Simulation summary

Crystal  Space group  Functional  Result
Ta2VMoC2  P3m1  DFT (r2SCAN)  unit-cell volume 76.66 Å³; number of formula units Z 1
W2MoPt  Pmmm  OFR2  unit-cell volume (4 atoms) 62.13 Å³; volume per atom 15.53 Å³
GaAl4B3P8  Cm  DFT (r2SCAN)  unit-cell volume 544.3 Å³; number of atoms in the cell 32
Ga2Al2PSb3  Fmm2  WC  unit-cell volume 846.9 Å³; number of atoms in the cell 32
Rb2Pu3TiO12  R-3  r2SCAN+U  unit-cell volume (hexagonal axes) 925.0 Å³; number of atoms in the cell 54
YCu2Si2  P4/nmm  DFT (r2SCAN)  unit-cell volume (Z = 2) 156.0 Å³
ilmenite-type LiTaO3  -  AM05  unit-cell volume (hexagonal axes) 338.7 Å³; number of atoms in the cell 30; volume per atom 11.29 Å³
K2NaLiTe2  P-4m2  DFT (PBEsol)  unit-cell volume 191.3 Å³; number of atoms in the cell 6; volume per atom 31.89 Å³